Computed values

| compound | symmetry | method | result |
|---|---|---|---|
| trigonal HfSnS4 | P-3m1 | PBE+D3(BJ) | unit cell volume (6 atoms) 132.8 Å³ |
| monoclinic Mg4SSe3 | Cm | MACE-MPA-0 (machine-learned potential) | cell volume (16 atoms) 419.3 Å³ |
| hexagonal Li6ZnTe4 | P63mc | r2SCAN+rVV10 | unit cell volume 512.2 Å³; number of atoms in the cell 22 |
| orthorhombic Ti2MoRuN2 | Imm2 | hybrid DFT (HSE06) | volume of the unit cell 139.5 Å³; number of atoms in the cell 12 |